Calculated properties

At the DFT-r2SCAN level, NaLi2In6 (Immm) shows a nearest-neighbour spacing d(In–In) of 2.86 Å, a Li–In nearest-neighbor distance of 3.00 Å and a Na–In nearest-neighbor distance of 3.30 Å.
According to DFT-r2SCAN, Pr4O4S3 (Amm2) has an effective mass of electrons of 0.48 m_0.
According to DFT-r2SCAN, CsTi3W6Si18N36 (P-6m2) (remark: the magnetic order is undecided) has a total magnetic moment per atom of 0.04 μ_B/atom.
According to DFT-r2SCAN, HfTaN (P4/nmm) has a 5d orbital population per Hf atom (occupied states) of 2.5, a hafnium 5d band centre (filled states only, Fermi level at zero) of -3.79 eV, a 5d orbital population per Ta atom (occupied states) of 3.9, a tantalum 5d band centre (filled states only, Fermi level at zero) of -2.13 eV, a 2p orbital population per N atom (occupied states) of 4.1 and a nitrogen 2p band centre (filled states only, Fermi level at zero) of -5.59 eV.
According to DFT-r2SCAN, a (0001) slab of trigonal TbH3 (top layer 3 H, then H) has a half the trace of the surface stress tensor (tensile positive) of 1.2 N/m.
At the DFT-HSE06 level, interstitial chlorine diffusion in TiO2 (I41/amd) (anatase, singly positive) shows an E_mig within the (0 0 1) plane of 0.95 eV.
At the DFT-r2SCAN level, Ag4Bi2O5 (Pnna) shows a modulus of rigidity of 18 GPa and a Young's modulus E of 48 GPa.
At the r2SCAN+rVV10 level, C16H28N2O5S (P1) shows a mean atomic volume of 8.5 A^3/atom.
According to DFT-r2SCAN, La2Ni7 (P63/mmc) has a 5d orbital population per La atom (occupied states) of 2.6, a lanthanum 5d band centre (filled states only, Fermi level at zero) of -2.85 eV, a 4f orbital population per La atom (occupied states) of 0.3, a lanthanum 4f band centre (filled states only, Fermi level at zero) of -1.86 eV, a 3d orbital population per Ni atom (occupied states) of 8.8 and a nickel 3d band centre (filled states only, Fermi level at zero) of -1.87 eV.
According to HISS, Sr2VWO6 (Fm-3m) (remark: not the ground state; doubtful: the cell isn't fully relaxed) has a mean atomic volume of 12.2 A^3/atom.
According to r2SCAN+rVV10, cubic La2O3 (110) deposited on InSb (110) has a work of separation of 0.467 J/m^2, a d_min (film–substrate) of 2.10 Å and a potential step due to the interface dipole of -1.47 eV.
According to DFT-r2SCAN, HfTi6Mn2 (C2/m) has an average net Bader charge per Hf atom of 0.58 e, an average net Bader charge per Ti atom of 0.56 e and an average net Bader charge per Mn atom of -1.96 e.